Calculated properties

Task: estimate the r2SCAN meta-GGA result for NiRh2Zn in I-4m2.
Answer: energy above hull 66 meV/atom, cohesive energy 4.40 eV/atom, states at Fermi level 0.87 per eV per atom, unenhanced Sommerfeld coefficient 8.20 mJ/(mol K²) and density 10.71 g/cm³

Q: What does r2SCAN+rVV10 give for amorphous Si36H35C29 at 2.078 g/cm³ (remark: a learned potential made the glass)?
A: The vibrational entropy at 300 K is 1.086 k_B per atom and the zero-point energy is 146 meV/atom.